Simulation summary

Bi2MnBa3O9 (#164) by HSE06 hybrid DFT => net magnetic moment 0.22 μB/atom
Cs2Po (#225) by r²SCAN+rVV10 => mean Bader basin volume (Cs) 44.9 Å³, mean Bader basin volume (Po) 72.8 Å³
Pd3Au4Zn2 (Immm) by r2SCAN meta-GGA => interband ε2 (3 eV) 9.0, interband ε2 (5 eV) 5.2
La3SnO3 (C2/m) by r2SCAN meta-GGA (remark: has imaginary modes) => most imaginary phonon frequency -26 cm-1
C10H14GeN6O4 (C2/c) by r²SCAN+rVV10 => field gradient Vzz (Ge) 3.97 ×10²¹ V/m², field gradient's asymmetry (Ge) 0.50, quadrupole coupling size (Ge) 18.8 MHz, highest NQR line (Ge) 3.07 MHz
Sn4Pd3MgLa2 (#115) by r2SCAN meta-GGA => states at Fermi level with spin-orbit coupling 0.40 per eV per atom
Fe2Ra3O8 (#166) by HSE06 hybrid DFT => sizes of the largest moments within atomic spheres (Fe) 2.34 μB, sizes of the largest moments within atomic spheres (O) 0.20 μB
TaCoSi (Pnma), holes by HSE06+SOC => highest power factor over relaxation time (300 K) 1.4 ×10¹⁰ W/(m K² s), highest power factor over relaxation time (600 K) 1.7 ×10¹⁰ W/(m K² s), highest power factor over relaxation time (900 K) 1.4 ×10¹⁰ W/(m K² s)
K2SnF6·H2O (#70) by r2SCAN meta-GGA => electron mass (along b) 0.69 m_e, electron mass (along a) 0.76 m_e, electron mass (along c) 0.76 m_e
Ti5Ge4 (#62), T/K = 300 by r2SCAN meta-GGA => frequency below which heat is carried (50%) 69 cm-1, frequency below which heat is carried (90%) 155 cm-1
ordered Sc0.125Al0.875N (#8) by r2SCAN meta-GGA => specific heat at 300 K 0.725 J/(g K)
MnPaReO6 (P-31c) by r²SCAN+U shifted to the HSE06 gap => theoretical onset above band gap 0.07 eV, onset of direct absorption at 10 per μm 1.58 eV, direct absorption at 589 nm 2.0 per μm, efficiency of an ideal solar cell 0.5 μm thick by direct absorption 19.7 %
W2RuTe4 (#1) by r²SCAN+rVV10 shifted to the HSE06 gap => refractive index at long wavelengths 4.45, electronic permittivity 19.8, refractive index at 589 nm 3.98, birefringence at long wavelengths 0.409, birefringence at 589 nm 0.473, onset of direct absorption at 1 per μm 0.80 eV
ordered RuSb0.5As1.5 (#6), p-type transport by r²SCAN+SOC (remark: The undoped crystal's own electrons and holes change the coefficient by 10 μV/K or more up to 10¹⁹ per cm³ at 600 K and up to 10²⁰ at 900 K, and the second set's often at heavier doping and lower temperature too. Those values hang on the gap, and on giving electrons and holes the same relaxation time. r2SCAN usually makes a gap too narrow. HSE06 gives these bands a gap of 0.64 eV) => Seebeck coefficient at 900 K (doping 1e+18 per cm³) 35 μV/K, Seebeck coefficient at 900 K (doping 1e+19 per cm³) 74 μV/K, Seebeck coefficient at 900 K (doping 1e+20 per cm³) 255 μV/K, Seebeck coefficient at 900 K (doping 1e+21 per cm³) 162 μV/K
Mg2GeBr6 (#162) by r²SCAN+rVV10 => mean electron effective mass 0.82 m_e
NiIrTeO6 (P-31c) by r²SCAN+U => nearest neighbours (Te–O) 1.96 Å, nearest neighbours (Ir–O) 1.99 Å, nearest neighbours (Ni–O) 2.12 Å
LaNiRhGaSn (P4/nmm) by r2SCAN meta-GGA => states at Fermi level with spin-orbit coupling 0.83 per eV per atom
Sr2CeIrO6 (P21/c) by r2SCAN meta-GGA => elastic constant (C11) 213 GPa, elastic constant (C12) 145 GPa, elastic constant (C13) 102 GPa, elastic constant (C22) 214 GPa, elastic constant (C23) 89.5 GPa, elastic constant (C33) 262 GPa
YPt6Ga (P4/mmm) by r2SCAN meta-GGA => states at Fermi level with spin-orbit coupling 0.71 per eV per atom
Ca2RhZn3 (P63/mmc) by r2SCAN meta-GGA => absorption of a small sphere in water (400 to 700 nm) 20 μm²/μm³, absorption of a small sphere in water (700 to 1350 nm) 5.0 μm²/μm³
Sn3Mn2O8 (#12), 119Sn Mössbauer resonance by r2SCAN meta-GGA => mean isomer shift against CaSnO3 or SnO2 0.24 mm/s
MnCoSe2 (#115) by r²SCAN+U+rVV10 and HSE06 => largest longitudinal e 0.20 C/m², largest longitudinal d 6.3 pC/N, largest shear d 10.9 pC/N, size of hydrostatic d 0.0 pC/N, largest longitudinal g 75.6 mV m/N, largest thickness coupling k2 1.0 %
Ga2Si2O7 (#227), at the lattice parameters of In2Si2O7 by HSE06 hybrid DFT => lowest optical phonon at the zone centre (negative if imaginary) -162.0 cm⁻¹
TaZrN2 (#51) by HSE06 hybrid DFT => bulk modulus 315 GPa